Calculated properties

r²SCAN run on Li2CuF4 (C2/m, monoclinic) finished: cell volume V = 145.2 Å³, number of formula units Z = 2, volume per atom = 10.37 Å³
r²SCAN run on La4Pt3Ga (Pmm2, orthorhombic) finished: volume of the unit cell = 207.8 Å³, number of formula units Z = 1
r²SCAN run on Cs2MgPbS4 (I-42m) finished: unit cell volume (Z = 2) = 492.8 Å³, volume per atom = 30.80 Å³
r²SCAN run on half-Heusler MnNiSb (F-43m) finished: cell volume (12 atoms) = 204.4 Å³, volume per atom = 17.03 Å³
r²SCAN run on Li2GaAlSi2O8·2H2O (P21) finished: conventional cell volume = 428.8 Å³, number of formula units Z = 2
r²SCAN run on NbWOsB (Cmc2_1, orthorhombic) finished: unit-cell volume (Z = 4) = 212.3 Å³
r²SCAN run on NiSO4 (Cmcm) finished: unit cell volume (Z = 4) = 255.1 Å³
r²SCAN run on Ge4HfSn2SiO16 (P1) finished: unit cell volume = 389.7 Å³, number of atoms in the cell = 24
r²SCAN run on Li3Cu2In5O10 (P2/m) finished: cell volume V (40 atoms) = 499.2 Å³
r²SCAN run on Ca4Ag2Ge (R-3m, rhombohedral) finished: unit cell volume (hexagonal axes, 21 atoms) = 579.0 Å³
r²SCAN run on MnPd4Ag (P4/mmm, tetragonal) finished: cell volume V (Z = 2) = 183.0 Å³
PET-OMAD-S (machine-learned potential) run on YHfZn4 (P4/mmm) finished: unit cell volume = 103.8 Å³, number of atoms in the cell = 6
vdW-DF3-opt1 run on BaSrI2Cl2 (R3m) finished: unit cell volume (hexagonal axes) = 664.4 Å³, number of formula units Z = 3
r²SCAN+U run on Tl2NiF4 (I4/mmm, tetragonal) finished: unit cell volume = 230.4 Å³, number of atoms in the cell = 14
PET-OMAD-S (machine-learned potential) run on LaNi2Si2 (I4/mmm) finished: cell volume (Z = 2) = 158.4 Å³, volume per atom = 15.84 Å³
PET-OMat-S (machine-learned potential) run on SnGe5Se3TeS2 (Cm, monoclinic) finished: volume of the conventional unit cell (Z = 2) = 594.3 Å³, volume per atom = 24.76 Å³
MACE-MPA-0 (machine-learned potential) run on MoSiB4 (P6/mmm, hexagonal) finished: unit cell volume = 57.30 Å³, number of atoms in the cell = 6, volume per atom = 9.550 Å³
r²SCAN+rVV10 run on Tl4SiS4 (Cc) finished: unit cell volume (Z = 4) = 970.2 Å³, volume per atom = 26.95 Å³
MACE-MPA-0 (machine-learned potential) run on ZnZr4In5 (P4/mmm, tetragonal) (remark: doubtful: it relaxed to a cell whose proportions differ from the given one's by over 8%) finished: unit cell volume = 217.1 Å³, number of atoms in the cell = 10
PBEsol run on VNbO4 (I-4m2) finished: conventional cell volume = 143.4 Å³, number of formula units Z = 2, volume per atom = 11.95 Å³
r²SCAN run on ordered Si0.875Ge0.125 (P-43m, cubic) finished: cell volume (8 atoms) = 163.5 Å³
r²SCAN run on Th2O2NH (P-4m2, tetragonal) finished: unit-cell volume = 176.2 Å³, number of formula units Z = 2, volume per atom = 14.68 Å³
SevenNet-0 (machine-learned potential) run on V2NbCo3 (P4/mmm, tetragonal) (remark: doubtful: it relaxed to a cell whose proportions differ from the given one's by over 8%) finished: volume of the conventional unit cell (6 atoms) = 75.21 Å³
r²SCAN+rVV10 run on Rh3InBi2 (P6/mmm, hexagonal) finished: volume of the conventional unit cell (6 atoms) = 123.5 Å³, volume per atom = 20.58 Å³